Simulation summary

PBEsol+DMFT run on CoCu16Ru (C2/m) finished: coefficient of the T-linear term in the electronic heat capacity = 99.90 mJ/(mol K²)
r²SCAN run on AuIrZn (P4/nmm) finished: E_above_hull = 26 meV atom⁻¹, E_coh = 4.15 eV atom⁻¹, D(EF) = 0.61 per eV per atom, unenhanced Sommerfeld coefficient γ = 4.32 mJ/(mol K²), density = 16.65 g/cm3, E_form (SOC) = -0.152 eV atom⁻¹